First-principles data

BaHg₂F₈ (space group I422) | hybrid DFT (HSE06) | calculated band-gap energy: 2.35 eV
Na₃TeF (space group Pm3̄m), +1.2% strain applied along the [111] axis | hybrid DFT (HSE06) | calculated minimum direct band gap: 3.441 eV
15R-SiC (space group R3m), As on Si's site, site 3a at 0 0 0.27 | hybrid DFT (HSE06) | (+1/0) CTL above the VBM: 2.81 eV | (+1/0) CTL below the CBM: 0.05 eV [experimental value: SiC (4H, P63mc): defect level below the conduction band 127 meV (for As, donor, cubic site), defect level below the conduction band 66.8 meV (for As, donor, hexagonal site)]
Ti₂SiWC₄ (space group P3m1) | MACE-MPA-0 (machine-learned potential) | shear modulus (VRH average): 65.33 GPa | VRH Young's modulus: 174.7 GPa | second-order elastic constant C11: 275.3 GPa | second-order elastic constant C12: 137.8 GPa | second-order elastic constant C13: 124.8 GPa | second-order elastic constant C33: 285.6 GPa
sodalite-type Cd₄Al₆O₁₂S | DFT (r2SCAN) | energy above hull (E_hull): 0.0 meV per atom | cohesive energy per atom: 5.30 eV atom⁻¹ | crystallographic density D_x: 4.01 g/cm3
C₁₆H₁₃FN₂O₆ (space group P2₁) | r2SCAN+rVV10 shifted to the HSE06 gap | direct absorption onset at α = 1 μm⁻¹: 4.54 eV | calculated absorption onset relative to the band gap: 0.00 eV | direct absorption onset at α = 10 μm⁻¹: 4.54 eV | absorption coefficient at 589 nm from direct transitions: 0.00 per μm | ideal solar conversion efficiency of a 0.5 micron thick PV cell without phonon-assisted absorption: 0.0 %
Pu₃Cd (space group P4mm) | HSE12s | calculated band-gap energy: 0.00 eV
M'-yttrium orthotantalate | DFT (r2SCAN) | percentage lattice strain Δa/a at 1% volume dilatation: 0.22 | percentage b-axis strain at 1% volumetric strain: 0.56 | linear strain along c (%) per 1% increase in volume: 0.21
YMg3Zn (space group P21/m) | DFT (r2SCAN) | second-order elastic constant C44: 51.2 GPa | second-order elastic constant C55: 36.5 GPa | second-order elastic constant C66: 44.4 GPa | second-order elastic constant C15: 1.3 GPa | second-order elastic constant C25: -3.4 GPa | second-order elastic constant C35: 2.1 GPa
MnFe3O5 (space group Cmcm), (132) surface, ending in O (out of FeO) over Fe (out of FeO) and O, from the bulk band edges | hybrid DFT (HSE06) | conduction band minimum below the vacuum level: 2.90 eV
ReWSe₃Te (space group P3m1) | PBEsol+SOC | electronic DOS in a window of about ±0.2 eV centered on the Fermi energy: 0.460 states/eV per atom
VCo5Al4 (space group P4/mmm) | DFT (r2SCAN) | nearest-neighbour Co–Al distance: 2.46 Å | nearest-neighbour V–Co distance: 2.46 Å
Ni₁₄CuIn (space group Amm2) | DFT (r2SCAN) | In 5p orbital occupancy per atom: 2.7 | In 5p-band center vs. E_F (occupied states): -4.45 eV
InGeSe3 (space group P-31m), holes | HSE06 + spin-orbit coupling | thermopower at 600 K for a doping level of 1e+18 cm⁻³: 674 μV K⁻¹ | thermopower at 600 K for a doping level of 1e+19 cm⁻³: 476 μV K⁻¹ | thermopower at 600 K for a doping level of 1e+20 cm⁻³: 279 μV K⁻¹ | thermopower at 600 K for a doping level of 1e+21 cm⁻³: 100 μV K⁻¹
Sr₂FeAsO₆ (space group Fm3̄m) | r2SCAN+U | electron effective mass m*: 2.80 m_0
C14H12N2O4SZn (space group P-1) | r2SCAN+rVV10 | average Bader volume of N: 12.7 Å^3 | average Bader volume of H: 6.4 Å^3 | average Bader volume of Zn: 10.9 Å^3 | average Bader volume of C: 9.6 Å^3 | average Bader volume of O: 16.8 Å^3 | average Bader volume of S: 3.6 Å^3
InGa₂Sb₃ (space group Cc), at a temperature of 600 K | r2SCAN+rVV10 | 50% thermal conductivity accumulation frequency at 100 nm grain size: 45 cm^-1 | 90% thermal conductivity accumulation frequency at 100 nm grain size: 106 cm^-1
PSeS3 (space group P21/c) | r2SCAN + spin-orbit coupling | valence-band spin splitting Δ_v: 0.00 meV | α (VB spin splitting): 0.00 eV Å | conduction-band spin splitting Δ_c: 0.00 meV | spin-splitting parameter α of the conduction band: 0.00 eV Å
HfTa₃V₄ (space group Cmmm) | MS-PBEl (remark: doubtful: it includes the strain energy of another functional's geometry) | heat of formation: 0.07 eV atom⁻¹
amorphous Si68Al32 oxynitride with 49% N | r2SCAN+rVV10 (remark: a learned potential made the glass; this method failed its lab check; its conductivities tend to be low) | Allen–Feldman thermal conductivity κ_AF at T = 100 K: 0.486 W m⁻¹ K⁻¹ | Allen–Feldman thermal conductivity κ_AF at T = 150 K: 0.761 W m⁻¹ K⁻¹ | Allen–Feldman thermal conductivity κ_AF at T = 200 K: 0.969 W m⁻¹ K⁻¹ | Allen–Feldman thermal conductivity κ_AF at T = 250 K: 1.12 W m⁻¹ K⁻¹ | Allen–Feldman thermal conductivity κ_AF at T = 400 K: 1.40 W m⁻¹ K⁻¹ | Allen–Feldman thermal conductivity κ_AF at T = 500 K: 1.49 W m⁻¹ K⁻¹
SrRh₂B₂N (space group I4/mmm), under 10 GPa pressure | HSEsol | lowest optical-branch frequency at the BZ center (negative for an imaginary mode): 140.1 cm^-1
monazite-type calcium selenate (space group P2₁/c) | DFT (r2SCAN) | bulk modulus K: 54 GPa
MgAg4Sb (space group C2/m) | DFT (r2SCAN) | average Bader volume of Mg: 6.6 Å^3 | average Bader volume of Ag: 20.5 Å^3 | average Bader volume of Sb: 25.5 Å^3
VₓW₁₋ₓB (x = 0.5) (space group Cmcm), random mixed crystal | DFT (r2SCAN) | average V–B nearest-neighbor distance: 2.29 Å | average W–B nearest-neighbor distance: 2.32 Å
BaAu₂SnSe₃S (space group P1) | hybrid DFT (HSE06) | high-frequency dielectric constant: 6.65 | index of refraction: 2.58 | birefringence Δn: 0.357 | normal-incidence reflectivity from ε_∞: 0.195 | electronic contribution to the polarizability: 35.0 Å³ per formula unit
Sb₅Te₄ (space group P3̄m1) | r2SCAN+D4 | average volume per atom: 31.6 Å^3/atom
Ca₂HfZrSbP₃ (space group Pm), under 4 GPa pressure | PET-MAD-S 1.6 (machine-learned potential) | lowest optical-branch frequency at the BZ center (negative for an imaginary mode): 72.91 cm^-1
Ra₃Y₂Cu₂PtO₁₀ (space group C2/m) | r2SCAN+U (remark: One compound that might be among its lowest competing phases, Ra14Y7Cu20O42 (structure by analogy, space group P1, with 83 atoms in its primitive cell), went uncalculated, so the energy above the hull may be too low) | energy above hull (E_hull): 0.0 meV per atom
CuAlHfS₄ (space group Imma), hole transport | r2SCAN + spin-orbit coupling (remark: The undoped crystal's own electrons and holes change the coefficient by 10 μV/K or more up to 10¹⁹ per cm³ at 600 K and up to 10²⁰ at 900 K, and the second set's often at heavier doping and lower temperature too. Those values, of which some even have their sign reversed, hang on the gap, and on giving electrons and holes the same relaxation time. r2SCAN usually makes a gap too narrow. HSE06 gives these bands a gap of 1.08 eV) | thermopower at 600 K for a doping level of 1e+18 cm⁻³: 81 μV K⁻¹ | thermopower at 600 K for a doping level of 1e+19 cm⁻³: 439 μV K⁻¹ | thermopower at 600 K for a doping level of 1e+20 cm⁻³: 274 μV K⁻¹ | thermopower at 600 K for a doping level of 1e+21 cm⁻³: 104 μV K⁻¹
V₂AuAl (space group I4/mmm) | DFT (r2SCAN) | V 3d projected DOS at the Fermi level (states/eV per V atom): 0.75 | Au 5d projected DOS at the Fermi level (states/eV per Au atom): 0.11 | Al 3p projected DOS at the Fermi level (states/eV per Al atom): 0.20
Mn2Si(P2O7)2 (space group C2/c) | r2SCAN+U | average Mn vibrational frequency ω_av: 184 cm^-1 | average Si vibrational frequency ω_av: 613 cm^-1 | average P vibrational frequency ω_av: 645 cm^-1 | average O vibrational frequency ω_av: 529 cm^-1
La₁₀Si₃Sb₃ (space group P6̄2m) | DFT (r2SCAN) | nearest-neighbour La–Si distance: 3.15 Å | distance between nearest lanthanum atoms: 3.19 Å | nearest-neighbour La–Sb distance: 3.19 Å